formula, space group, case, functional, remark, result, lab value
MgRuZn, Imma, -, DFT-r2SCAN, -, resistivity times mean free path along worst axis 15.5 ×10⁻¹⁶ Ω m², -
AlS3Si, P-31m, calculated at 600 K, r2SCAN+rVV10, -, cubic forces at classical thermal displacements percent of harmonic 20; four phonon percent of heat carrying phonons scattering 8; tunnelling percent of conductivity 7, -
KSnFI2, P21/m, -3% biaxial strain in the (001) plane, r2SCAN+D3(BJ), -, lowest optical phonon at the zone centre (negative if imaginary) 37.54 cm⁻¹, -
Ba4O10Ti3, Fmm2, "fluorine substituting for oxygen (F_O), 8c position, (x, y, z) = (0, 0.2, 0.52)", r2SCAN with HSE06 band edges, -, zero phonon line (hole capture at charge 0) 3.37 eV; relaxation energy (hole capture at charge 0) 0.45 eV; mean phonon energy (hole capture at charge 0) 56 meV; lower bound on the Huang Rhys factor (hole capture at charge 0) 8.2; classical barrier to nonradiative capture (hole capture at charge 0) 4.68 eV; emission peak if radiative (hole capture at charge 0) 2.91 eV, -
AgBa2Bi2LiS2Se4, Amm2, -, DFT-HSE06, doubtful: it includes the strain energy of another functional's geometry, energy of mixing from BaBiLiSSe2 and BaBiAgSSe2 in the Cmcm structure -1.772 meV/atom, -
K2MnSe2, Ibam, calculated at 300 K, r2SCAN+rVV10, -, cubic forces at classical thermal displacements percent of harmonic 25; four phonon percent of heat carrying phonons scattering 12; tunnelling percent of conductivity 9, -
BaGd2O5Zn, Pnma, -, DFT-r2SCAN, -, log moment slope with log volume 0.02; hydrostatic bulk modulus 133 GPa, -
Te2ZnZr, Amm2, -, DFT-r2SCAN, -, nearest neighbours (Zn–Te) 2.79 Å; nearest neighbours (Zn–Zr) 2.87 Å, -
Cu2CdSnS4, Pmn21, -, DFT-HSE06, -, calculated least direct gap 1.14 eV; calculated band gap with spin-orbit coupling 1.13 eV, "Cu2CdSnS4 (I-42m): band gap 1.37 eV; Cu2CdSnS4 (stannite, I-42m): band gap 1.24 eV (300 K, direct, average or recommended value)"
S, C2/c, +4.5% shear strain between [010] and [001], DFT (LDA), doubtful, mean electron mass 0.31 electron masses, -
AlCaGaLa, F-43m, -, DFT-r2SCAN, -, colour CIELAB (L*) 85; colour CIELAB (a*) -3; colour CIELAB (b*) -3; colour CIELAB (C*) 4, -
Fe3O10P2, P21/c, calculated at 300 K, r2SCAN+U, -, cubic forces at classical thermal displacements percent of harmonic 15; four phonon percent of heat carrying phonons scattering 18; tunnelling percent of conductivity 18, -
K2GaAlF6, R-3, -, DFT-r2SCAN, -, hole mass (in the ab plane) 5.6 m_e; hole mass (along c) 7.4 m_e, -
AuNi2Zn, P4/mmm, under an applied pressure of 2.5 GPa, DFT-PBEsol, -, lattice constant a 3.742 Å; lattice constant c 3.568 Å; density 12.62 g/cm³; mean distance to the nearest neighbour 2.585 Å; shortest distance from Ni to its first shell of neighbours 2.585 Å; longest distance from Ni to its first shell of neighbours 2.646 Å, -
cubic Sc3InN (100)/orthorhombic Si2CN4 (100) Schottky contact, -, -, r2SCAN+rVV10 with HSE06 band edges, this method failed a lab check: a barrier's change between two metals on one substrate, electron barrier 2.46 eV; hole barrier 3.31 eV, -
Hf2RuSi2, Immm, -, DFT-r2SCAN, -, states at the Fermi level 0.44 per eV per atom, -